First-principles data

r2SCAN+rVV10 gives the (110) facet of ordered Sn0.75Ge0.25Te (space group P4/mmm) (outermost layer Sn3GeTe4, subsurface Sn3GeTe4) a half the trace of the surface stress tensor (tensile positive) of -0.1 N/m.
r²SCAN predicts that the (101) facet of Zn2GeAs4 (space group Pnma) (outermost layer Zn2As, subsurface As) has a half the trace of the surface stress tensor (tensile positive) of -0.1 N/m.
r²SCAN gives the (210) facet of rock-salt HgSe (outermost layer a half layer of HgSe, subsurface HgSe) a half the trace of the surface stress tensor (tensile positive) of 0.5 N/m.
r²SCAN gives the (110) surface of ScAu4 (space group I4/m) (ending in Au over Au and Sc) a half the trace of the surface stress tensor (tensile positive) of 1.7 N/m.
r2SCAN+U gives the (01-12) facet of cobalt tin fluoride CoSnF6 (space group R-3) (outermost layer a half layer of F, subsurface 2 F and CoSn) a half the trace of the surface stress tensor (tensile positive) of 0.2 N/m.
r²SCAN gives the (10-11) facet of Sc2Pt4GaAl intermetallic (space group P-3m1) (outermost layer a half layer of Al, subsurface Sc) a half the trace of the surface stress tensor (tensile positive) of 0.4 N/m.
r²SCAN predicts that the (10-11) facet of yttrium silicide YSi2 (space group P6/mmm) (outermost layer Si, subsurface Y) has a half the trace of the surface stress tensor (tensile positive) of 2.7 N/m.
r²SCAN predicts that the (0001) surface of GeNb3S6 (space group P63/mcm) (ending in half a plane of Ge over 3 S) has a half the trace of the surface stress tensor (tensile positive) of -0.1 N/m.
r²SCAN predicts that the (001) surface of CoZn13 (space group C2/m) (ending in half a plane of Zn over Zn and 2 Zn) has a half the trace of the surface stress tensor (tensile positive) of 1.4 N/m.
r²SCAN predicts that the (001) facet of LuZn2 intermetallic (space group Imma) (outermost layer 2 Zn, subsurface Lu) has a half the trace of the surface stress tensor (tensile positive) of 0.5 N/m.
r²SCAN predicts that the (001) facet of Sr2CuP2O8 (space group C2/m) (outermost layer O, subsurface O and Sr) has a half the trace of the surface stress tensor (tensile positive) of 0.9 N/m.
r²SCAN gives the (001) facet of Ni2O5P (space group I41/amd) (outermost layer a half layer of Ni, subsurface 2 O) a half the trace of the surface stress tensor (tensile positive) of 0.3 N/m.
r²SCAN gives the (111) facet of magnesium silicide Mg2Si (space group Fm-3m) (outermost layer Mg, subsurface Si) a half the trace of the surface stress tensor (tensile positive) of 0.6 N/m.
r²SCAN gives the (101) surface of SrRu2Zn2B (space group P4/mmm) (ending in half a plane of RuB over Zn) a half the trace of the surface stress tensor (tensile positive) of 1.1 N/m.
r²SCAN predicts that the (010) facet of calcium palladium silicide CaPdSi (space group P21/c) (outermost layer CaPdSi, subsurface CaPdSi) has a half the trace of the surface stress tensor (tensile positive) of 1.0 N/m.
r²SCAN gives the (112) surface of MnFeAl2 (space group I4/mmm) (ending in MnFeAl2 over MnFeAl2) a half the trace of the surface stress tensor (tensile positive) of 1.3 N/m.
r²SCAN predicts that the (001) surface of K3LiP2O7 (space group C2221) (ending in half a plane of K over O) has a half the trace of the surface stress tensor (tensile positive) of 0.0 N/m.
r2SCAN+rVV10 gives the (010) facet of lead tin telluride Pb3SnTe4 (space group Pmn21) (outermost layer 2 Te, subsurface 2 Pb) a half the trace of the surface stress tensor (tensile positive) of 0.3 N/m.
r²SCAN predicts that the (01-11) facet of RhCu2 intermetallic (space group P-3m1) (outermost layer RhCu2, subsurface RhCu2) has a half the trace of the surface stress tensor (tensile positive) of 2.2 N/m.
r²SCAN gives the (10-11) facet of magnesium nickel silicide MgNi6Si6 (space group P6/mmm) (outermost layer a half layer of Mg, subsurface Si) a half the trace of the surface stress tensor (tensile positive) of 2.7 N/m.
r2SCAN+rVV10 predicts that the (100) facet of calcium bismuth oxide Ca5Bi3O (space group I4/mcm) (outermost layer Ca2Bi, subsurface CaBiO) has a half the trace of the surface stress tensor (tensile positive) of 0.5 N/m.
r²SCAN predicts that the (101) facet of erbium gold antimonide Er5Au2Sb (space group I4/mcm) (outermost layer a half layer of Er, subsurface Er and Au) has a half the trace of the surface stress tensor (tensile positive) of 0.4 N/m.
r2SCAN+rVV10 predicts that the (010) facet of ordered Sb2Se1.5S1.5 (space group Pmc21) (outermost layer S, subsurface Sb, Se, Se and Sb) has a half the trace of the surface stress tensor (tensile positive) of 0.7 N/m.
r²SCAN predicts that the (110) facet of Fe5Al8 intermetallic (space group I-43m) (outermost layer Al, subsurface Fe3Al2) has a half the trace of the surface stress tensor (tensile positive) of 1.9 N/m.